SrTa2O6 in P4/mmm by r2SCAN → unit cell volume (Z = 1) 123.2 Å³